DFT results

Tl₃Ac₂PuS₆ (C2/m); r²SCAN+rVV10; minimum plutonium–sulfur bond distance d_min: 2.82 Å; minimum actinium–sulfur bond distance d_min: 2.98 Å; minimum thallium–sulfur bond distance d_min: 3.21 Å
ZnSe₂O₅ (Pbcn); r2SCAN; minimum selenium–oxygen bond distance d_min: 1.67 Å; minimum zinc–oxygen bond distance d_min: 2.08 Å
α-BiTaO₄(010)/tetragonal Zr₃GeO₈(101) interface; r²SCAN+rVV10; work of separation (WoS): 1.29 J m⁻²; shortest distance across the interface: 2.05 Å; interface dipole potential: -0.69 eV
Mn(BH₄)₂ (I4₁/acd); r2SCAN; occupation n_3d per Mn atom: 5.3; centroid of the occupied Mn 3d PDOS (E_VBM = 0): -1.82 eV; occupation n_2p per B atom: 2.8; centroid of the occupied B 2p PDOS (E_VBM = 0): -2.77 eV; occupation n_1s per H atom: 1.0; centroid of the occupied H 1s PDOS (E_VBM = 0): -4.01 eV
PbSnSeS (Pmm2), +3% biaxial strain in the (100) plane; BEEF-vdW (remark: without LO-TO splitting); top zone-centre optical mode: 206 cm-1
RbLiSnCl4 (P21/m); r²SCAN+rVV10; E_above_hull: 56 meV/atom; cohesive energy of the solid: 3.35 eV atom⁻¹; theoretical density: 3.04 g/cc; spin-orbit-corrected formation energy per atom: -1.754 eV atom⁻¹
GaSbO₄ (Cmmm); r²SCAN+U; K0: 210 GPa
Zr₃Cu₄Sn₆ (I4/mmm); r2SCAN; ε2 at 0.5 eV excluding the intraband (Drude) term: 44; ε2 at 0.75 eV excluding the intraband (Drude) term: 41; ε2 at 1 eV excluding the intraband (Drude) term: 47; ε2 at 1.25 eV excluding the intraband (Drude) term: 34; ε2 at 1.5 eV excluding the intraband (Drude) term: 32; ε2 at 2 eV excluding the intraband (Drude) term: 25
TlLuTe₂ (R-3m); r²SCAN with spin–orbit coupling (remark: The undoped crystal's own electrons and holes change the coefficient by 10 μV/K or more up to 10¹⁸ per cm³ at 900 K, and the second set's often at heavier doping and lower temperature too. Those values hang on the gap, and on giving electrons and holes the same relaxation time. r2SCAN usually makes a gap too narrow. HSE06 gives these bands a gap of 0.79 eV); intrinsic electrical conductivity divided by the relaxation time at 600 K: 0.018 ×10¹⁸ per Ω m s; intrinsic electrical conductivity divided by the relaxation time at 900 K: 0.23 ×10¹⁸ per Ω m s
TaNb6Mo2 (C2/m); r2SCAN; density of states at the Fermi level: 1.03 per eV per atom
Mg₅TiIr₆ (Immm); r2SCAN; CIE 1976 lightness: 77; redness (a*): -1; color parameter b*: 0.00; chroma C*: 1
ThV₄O₁₂ (Pbcn); r2SCAN; K0: 23 GPa
InB₆N₄Sb₃ (Imm2); r2SCAN; volume per atom: 12.0 Å3/atom
Ba₃Rh(CN)₃ (P6₃/m); r2SCAN; average Bader charge of Ba: 1.46 e; average Bader charge of Rh: -0.34 e; average Bader charge of C: 0.31 e; average Bader charge of N: -1.66 e
HfPtZn (P-62m); HSE06; K0: 163 GPa
gamma-TiAl, under uniaxial strain of +1% in the [001] direction; PBEsol; DOS within ~0.2 eV of EF: 0.918 states/eV per atom; Fermi velocity averaged over the Fermi surface: 3.676 10⁵ m/s; strain energy: 0.664 meV/atom; uniaxial stress (tension positive): 1.184 GPa